DFT results

When Ti₂CO (space group I4₁/amd) is calculated with r²SCAN, with independent particles, the thin-film extinction coefficient (k) at λ = 365 nm is 1.07 and the film refractive index at 365 nm is 2.55.
We ran r²SCAN, with independent particles on TiCo6Ni (space group Fm-3m) and found that its thin-film extinction coefficient (k) at λ = 365 nm is 3.10 and its film refractive index at 365 nm is 2.44.